First-principles data

According to r2SCAN with HSE06 band edges, Cl on O's site in α-Al2O3 (R-3c) (remark: further charges may be stable) has a number of unpaired electrons per defect of charge +1 of 0.00 and a number of unpaired electrons per defect of charge 0 of 1.